DFT results

When KMgIrCl6 (P312) (on the lattice of RbMgIrCl6) is calculated with HSE06+BSE, the energy of the lowest bright exciton is 3.074 eV.